Q: What does PBEsol+SOC give for KCdCrBr6 (P312)?
A: The net moment is 0.33 μB per atom.

Task: estimate the r²SCAN result for Sc4Ni2In3Si (Pmm2).
Answer: net moment 0.00 μB per atom

Q: What does r²SCAN+rVV10 give for Br8 H2 K1 U1 (P-1)?
A: The net moment is 0.00 μB per atom.

Task: estimate the r²SCAN result for YRuZn4 (F-43m).
Answer: net moment 0.05 μB per atom